First-principles data

At the r²SCAN+rVV10 level, ZnS(110) [F-43m] deposited on Te(10-10) [P3121] shows a work of separation W_sep of 0.219 J/m2, a minimum atom–atom distance between film and substrate of 2.89 angstrom and an interfacial dipole shift of 0.462 eV. According to r²SCAN+rVV10, CaCN2(01-12) [R-3m] deposited on Bi2Se3(0001) [R-3m] has a work of separation W_sep of 0.328 J/m2, a minimum atom–atom distance between film and substrate of 3.16 angstrom and an interfacial dipole shift of -0.0261 eV.